formula; space group; theory; cell volume V (8 atoms) [Å³]
La3Sc; Imm2, no. 44; DFT (r2SCAN); 275.0